DFT results

## orthorhombic InVO4, (011) surface
DFT (r2SCAN) results
surface energy γ: 0.72 J/m²

## MgPd2As (Cmcm, #63), (100) surface, 8.3 Å thick
DFT (PBEsol) results
surface energy γ: 1.13 J/m²

## HfTiN (Cmmm, #65), (010) surface
DFT (r2SCAN) results
surface energy γ: 2.53 J/m²

## InAl2P2As (Cm, #8), (010) surface, 10.0 Å thick
DFT (PBEsol) results
surface energy γ: 0.82 J/m²

## BaBiBS4 (C2/m), (001) surface
DFT (r2SCAN) results
surface energy γ: 0.16 J/m²

## LaZn5 (P6/mmm, #191), (10-11) surface, outermost layer half a plane of Zn, subsurface Zn and LaZn2
DFT (r2SCAN) results
surface energy γ: 1.21 J/m²

## MnNb2O6 (Pbcn, #60), (010) surface
DFT (r2SCAN) results
surface energy γ: 0.97 J/m²

## RuNi3Al4 (P4/mmm), (110) surface, 8.3 Å film
PET-OMat-S (machine-learned potential) results
surface energy γ: 1.69 J/m²

## Ag8Zn2Ga (C2/m, #12), (111) surface
DFT (r2SCAN) results
surface energy γ: 0.98 J/m²

## Sc2ZrN2 (R-3m), (11-20) surface, 11.2 Å film
HSEsol results
remark: doubtful: it includes the strain energy of another functional's geometry
surface energy γ: 2.29 J/m²

## Fe2Pt3Al (Cmmm, #65), (132) surface
DFT (r2SCAN) results
surface energy γ: 1.64 J/m²

## CuSnBiTe3 (P21/m), (010) surface, 8.5 Å film
vdW-DF2 results
remark: doubtful: it includes the strain energy of another functional's geometry
surface energy γ: 0.22 J/m²

## V3AlH (P42/mnm, #136), (311) surface
DFT (r2SCAN) results
surface energy γ: 2.38 J/m²

## GaHf2SbO8 (Immm, #71), (110) surface
DFT (r2SCAN) results
surface energy γ: 1.42 J/m²

## ordered Ga0.5Al1.5O3 (P-1, #2), (001) surface
DFT (r2SCAN) results
surface energy γ: 0.82 J/m²

## YCu2Si2 (I4/mmm), (103) surface, ending in Cu over Si
DFT (r2SCAN) results
surface energy γ: 1.42 J/m²

## Ni8ZnSi2 (Immm), (110) surface, no spin
DFT (r2SCAN) results
surface energy γ: 2.24 J/m²

## TlSc3Te5 (C2/m), (20-1) surface
DFT (r2SCAN) results
surface energy γ: 0.26 J/m²

## Sc2TaRe3 (R-3m, #166), (10-11) surface
DFT (r2SCAN) results
surface energy γ: 2.77 J/m²

## Tc3Fe9Co (P1, #1), (04-1) surface
DFT (r2SCAN) results
surface energy γ: 2.51 J/m²

## VMoN2 (P-6m2, #187), (11-20) surface, 5.6 Å thick
PET-OMAD-S (machine-learned potential) results
surface energy γ: 2.78 J/m²

## Fe2VAl (Fm-3m, #225), (100) surface, without spin polarization
r²SCAN+rVV10 results
remark: may be polar
surface energy γ: 4.17 J/m²

## Mg2NiCu (Fm-3m, #225), (110) surface, 6.5 Å thick
DFT (r2SCAN) results
surface energy γ: 1.24 J/m²

## Na3HgBi (P21/m, #11), (11-1) surface
r²SCAN+rVV10 results
remark: perhaps lowered by a distortion
surface energy γ: 0.42 J/m²